Computed values

With HSE06, we obtain for In2AsN [P4/mmm] (at 8 GPa) (remark: without LO-TO splitting) a highest phonon wavenumber at q = 0 (without LO–TO splitting) of 291 1/cm. With r²SCAN+rVV10, we obtain for CuGaI₃Br [#1] (at T = 300 K) a phonon frequency below which 50% of the heat is carried for a grain size of 100 nm of 27 1/cm and a phonon frequency below which 90% of the heat is carried for a grain size of 100 nm of 57 1/cm.